Calculated properties

According to DFT (r2SCAN), orthorhombic Mg5ZnGa6 (No. 71) has an incompressibility of 57 GPa.

At the DFT (r2SCAN) level, tetragonal Cu3SiS4 (No. 121) shows an abs. cross section per particle volume (small sphere in water, 400–700 nm) of 1.6 μm²/μm³ and an abs. cross section per particle volume (small sphere in water, 700–1350 nm) of 18 μm²/μm³.

According to DFT (r2SCAN), YMgTiS4 (Imma) has an electron effective mass for density of states calculations of 0.74 m0, a NC (300 K) of 1.6e+19 cm⁻³, an energy of the next same-spin conduction band above the lowest conduction band of 0.09 eV, an effective mass of holes of 4.2 m0, a m*_DOS,h of 5.7 m0 and a valence-band effective DOS at 300 K of 3.4e+20 cm⁻³.

According to DFT (r2SCAN), Ru2WGa (P4/mmm) has a closest Ru–Ga contact distance of 2.59 Å and a closest Ru–W contact distance of 2.68 Å.

At the hybrid DFT (HSE06) level, orthorhombic LaYCuGe (No. 38) shows a density of states within about 0.2 eV of the Fermi energy of 0.769 states/eV per atom, a Fermi velocity averaged over the Fermi surface of 2.824 10⁵ m/s, a Hill shear modulus of 32.54 GPa, an E_Hill of 82.71 GPa, a Voigt-Reuss-Hill Poisson ratio ν_VRH of 0.271 and a polycrystalline longitudinal sound velocity of 4.134 km s⁻¹.

At the the RPA on formation and cohesion (on r2SCAN's orbitals) level, calcite-type AlBO3 (R-3c) shows an ACFDT-RPA formation energy of -3.04 eV/atom and an E_coh (RPA) of 6.27 eV/atom.

According to hybrid DFT (HSE06), the (110) surface of Mg2TaN3 (Cmc21) (ending in MgN over MgTaN, from the bulk band edges) has a valence band maximum below the vacuum level of 5.6 eV.

At the r2SCAN+rVV10 shifted to the HSE06 gap level, monoclinic Rb2Sc2PaTe6 (No. 12) shows an index of refraction at 589 nm for light polarized perpendicular to the ab-plane of 2.36, a b-axis refractive index at 589 nm of 2.81 and an index of refraction for a-polarized light (589 nm) of 2.81.

According to r2SCAN+rVV10, C18H14O (P-1) has an average net Bader charge per C atom of 0.02 e, an average net Bader charge per H atom of 0.05 e and an average net Bader charge per O atom of -1.17 e.

At the DFT (r2SCAN) level, hexagonal SrZn3Al2 (No. 191) shows an optical reflectivity R at 450 nm of 70 %, an optical reflectivity R at 550 nm of 66 %, an optical reflectivity R at 633 nm of 67 % and an optical reflectivity R at 650 nm of 68 %.

According to r2SCAN+rVV10, monoclinic C11H11Br2N2Sb (No. 11) has an electron effective mass for density of states calculations of 3.9 m0, a NC (300 K) of 1.9e+20 cm⁻³, a ΔE to next CB of 0.07 eV, an effective mass of holes of 8.0 m0, a m*_DOS,h of 5.7 m0 and a valence-band effective DOS at 300 K of 3.4e+20 cm⁻³.

At the r2SCAN+rVV10 level, orthorhombic Cs2KPtO2 (No. 58) shows an electron effective mass for density of states calculations of 2.6 m0, a NC (300 K) of 1e+20 cm⁻³, an energy of the next same-spin conduction band above the lowest conduction band of 0.00 eV, an energy of the opposite-spin conduction band minimum above the CBM of 1.20 eV, an effective mass of holes of 6.7 m0 and a m*_DOS,h of 10 m0.